[r2SCAN + spin-orbit coupling] copper indium titanium sulfide CuInTiS4 (#74) (remark: The undoped crystal's own electrons and holes change the coefficient by 10 μV/K or more up to 10¹⁹ per cm³ at 300 K, up to 10²⁰ at 600 K and up to 10²¹ at 900 K, and the second set's often at heavier doping and lower temperature too. Those values hang on the gap, and on giving electrons and holes the same relaxation time. r2SCAN can close a real gap. HSE06 gives these bands a gap of 0.58 eV): intrinsic c-axis thermopower at 300 K = 104 μV/K, intrinsic c-axis thermopower at 600 K = 161 μV/K, intrinsic c-axis thermopower at 900 K = 128 μV/K
[hybrid DFT (HSE06)] ilmenite cobalt titanium trioxide (remark: of the electrons alone, at long wavelengths): n = 2.26, refractive index anisotropy (Δn) = 0.171